DFT-r2SCAN run on InZn2AuSr (space group I4mm, no. 107) finished: ωp = 5.58 eV, √⟨v_F²⟩ = 7.63 ×10⁵ m/s, ρλ = 12.8 ×10⁻¹⁶ Ω m², min. plasma freq. = 5.23 eV, maximum Drude plasma frequency = 5.74 eV, resistivity scaling figure of merit ρλ for the best axis = 11.4 ×10⁻¹⁶ Ω m²